Calculated properties

NbMoSi (P-62m) by r²SCAN → bulk modulus B 230 GPa